1. LaScGa2 [P4/mmm], -0.5% uniaxial strain along [001]: r2SCAN density of electronic states g(E) within roughly 0.2 eV on either side of the Fermi level 0.561 states/eV per atom, average Fermi velocity 4.104 10⁵ m/s, E(ε) − E(0) 0.212 meV per atom, uniaxial stress (+ tensile, − compressive) -0.448 GPa
2. Ru$_3$Mo$_3$Ni$_2$ [P4mm, #99], fixed W$_3$Mo$_3$Ni$_2$ cell: HSE06 computed bandgap energy 0.00 eV
3. MgBeSi2P4 [I-4], Li on Be's site: r2SCAN with HSE06 band edges (remark: further charges may be stable) number of unpaired spins in charge state 0 1, number of unpaired spins in charge state -1 0.00
4. ordered Mg$_{0.5}$Zn$_{0.5}$Cu$_2$ [F-43m, #216]: r2SCAN interband contribution to ε$_2$ at 0.5 eV 170, interband contribution to ε$_2$ at 0.75 eV 44, interband contribution to ε$_2$ at 1 eV 18, interband contribution to ε$_2$ at 1.25 eV 9.3, interband contribution to ε$_2$ at 1.5 eV 6.6, interband contribution to ε$_2$ at 2 eV 6.5
5. Hf$_2$Al [I4/mcm, #140]: r2SCAN vibrational contribution to the free energy at 50 K 31 meV per atom, vibrational contribution to the free energy at 100 K 26 meV per atom, vibrational contribution to the free energy at 200 K 5 meV per atom, vibrational contribution to the free energy at 298 K -27 meV per atom, vibrational contribution to the free energy at 600 K -167 meV per atom, vibrational contribution to the free energy at 1000 K -412 meV per atom
6. RbAgFeF6 [Cccm]: r2SCAN+U bulk modulus K 62 GPa
7. Cs$_3$Pm$_2$SmTe$_6$ [C2/m, #12]: r2SCAN+rVV10 shifted to the HSE06 gap long-wavelength limit of the optical refractive index n$_∞$ 2.48, high-frequency relative permittivity 6.15, refractive index n (λ = 589 nm) 2.81, long-wavelength birefringence 0.129, birefringence Δn at 589 nm 0.252, threshold energy for direct absorption of 1 per micrometer 2.63 eV
8. TlZrTaO$_6$ [P4$_2$nm, #102]: r2SCAN shifted to the HSE06 gap real part of the refractive index at 589 nm with the electric field perpendicular to c 2.23, c-axis refractive index at 589 nm 2.30
9. ordered In$_{0.8}$Ga$_{0.2}$N [Imm2, #44]: PET-OMat-S (machine-learned potential) lowest zone-centre optic mode frequency (negative when imaginary) 79.57 cm-1
10. MgP2O6 [C2/c]: r2SCAN linear pressure coefficient of E$_g$ 49.7 meV/GPa, computed bandgap volume deformation potential α$_V$ -3.22 eV, computed a$_V$ (lowest direct gap) -3.96 eV, K 64.9 GPa
11. Ta$_3$ReRu [P4/mmm, #123]: r2SCAN EFG V$_{zz}$ (Re) -3.01 ×10²¹ V/m², asymmetry parameter of the electric field gradient at Re 0.00, abs(C$_Q$) for Re 141 MHz, highest pure quadrupole resonance frequency of rhenium 42.3 MHz, EFG V$_{zz}$ (Ru) -4.11 ×10²¹ V/m², asymmetry parameter of the electric field gradient at Ru 0.00
12. Ba$_4$OF$_6$ [P4$_2$/nmc, #137], at T = 300 K: r2SCAN κ$_L$ along a 4.3 W/mK, lattice thermal conductivity along the b axis 4.3 W/mK, κ$_{ph}$ ∥ c 3.7 W/mK